| compound | symmetry | theory | remark | result |
|---|---|---|---|---|
| Mg2LaY2 | Cmcm | r²SCAN | - | unit cell volume 605.0 Å³; number of atoms in the cell 20 |
| BPO4 | #20 | r²SCAN | - | unit cell volume 245.3 Å³; number of formula units Z 4; volume per atom 10.22 Å³ |
| TaZr3Si4 | #6 | LDA | - | unit cell volume 262.7 Å³; number of atoms in the cell 16; volume per atom 16.42 Å³ |
| YAg2In2 | #139 | LDA | - | unit cell volume 216.0 Å³; number of atoms in the cell 10; volume per atom 21.60 Å³ |
| C15H11NO3S | P-1 | r²SCAN+rVV10 | - | unit cell volume (Z = 2) 639.8 Å³ |
| C15 HfV2 | #227 | SevenNet-l3i5 (machine-learned potential) | - | unit cell volume 391.5 Å³; number of formula units Z 8 |
| Zr3GaC | #63 | PBEsol | - | unit cell volume (Z = 4) 346.1 Å³ |
| Mg2CuO2Cl2 | I4/mmm | r²SCAN | - | unit cell volume 216.7 Å³; number of atoms in the cell 14 |
| Hf2BN | Cmcm | r²SCAN | - | unit cell volume 196.4 Å³; number of atoms in the cell 16; volume per atom 12.28 Å³ |
| FrCuH4 | C2/m | r²SCAN | - | unit cell volume 462.5 Å³; number of formula units Z 4 |
| Ag3Na5O4 | I4/mmm | optB88-vdW | - | unit cell volume 384.5 Å³; number of atoms in the cell 24; volume per atom 16.02 Å³ |
| SrAg2Si2 | #139 | PBEsol | - | unit cell volume 195.3 Å³; number of formula units Z 2 |
| fluorite-type YH2 | - | PBEsol | - | unit cell volume 136.8 Å³; number of atoms in the cell 12 |
| GaSb | - | HSE06 | - | unit cell volume (8 atoms) 231.1 Å³ |
| In4GaSb5 | #160 | PET-MAD-S 1.6 (machine-learned potential) | - | unit cell volume (hexagonal axes) 1014 Å³; number of formula units Z 3; volume per atom 33.79 Å³ |
| CaRh3C | #221 | r²SCAN | - | unit cell volume 70.60 Å³; number of formula units Z 1 |
| Ti2H | #12 | PBEsol | doubtful: it relaxed to a cell whose proportions differ from the given one's by over 8% | unit cell volume 69.21 Å³; number of formula units Z 2 |
| In31MoSe40S8 | #1 | r²SCAN+rVV10 | - | unit cell volume 2000 Å³; number of formula units Z 1; volume per atom 25.00 Å³ |
| TiTcIrSn | #216 | r²SCAN | - | unit cell volume (16 atoms) 250.4 Å³; volume per atom 15.65 Å³ |
| YB3O6 | #1 | r²SCAN | - | unit cell volume (Z = 2) 167.6 Å³; volume per atom 8.380 Å³ |
| Nb3Ge5 | P21/c | r²SCAN | - | unit cell volume 527.4 Å³; number of atoms in the cell 32; volume per atom 16.48 Å³ |
| Ba2MgInGe2 | Pmm2 | PET-MAD-S 1.6 (machine-learned potential) | - | unit cell volume 187.5 Å³; number of atoms in the cell 6 |
| Na3VTe4 | #160 | r²SCAN | - | unit cell volume (hexagonal axes) 741.0 Å³; number of atoms in the cell 24 |
| Zr2ScNi3 | #71 | r²SCAN | - | unit cell volume 195.1 Å³; number of formula units Z 2 |